Simulation summary

compound  space group  theory  result
beta-trilithium nitride  -  PBE  volume of the conventional unit cell 71.59 Å³; number of atoms in the cell 8; volume per atom 8.949 Å³
Co1 Fe3 Mn1 Pd1  P3m1, #156  PBEsol  volume of the conventional unit cell (6 atoms) 71.61 Å³
lead sulphide  R3m, #160  PET-MAD-S 1.6 (machine-learned potential)  volume of the conventional unit cell (hexagonal axes) 962.3 Å³; number of formula units Z 15; volume per atom 32.08 Å³
Al3 Ga3 P5 Sb1  P3m1, #156  PBE  volume of the conventional unit cell 266.9 Å³; number of atoms in the cell 12; volume per atom 22.24 Å³